DFT results

SrCaPdO3 [Imm2] | r2SCAN shifted to the HSE06 gap | calculated absorption onset relative to the band gap 0.78 eV | direct-transition absorption onset at α = 10 × 10⁴ cm⁻¹ 3.41 eV | optical absorption coefficient for vertical transitions at a wavelength of 589 nm 0.00 per μm | ideal PCE at 0.5 μm absorber thickness (direct transitions only) 4.2 %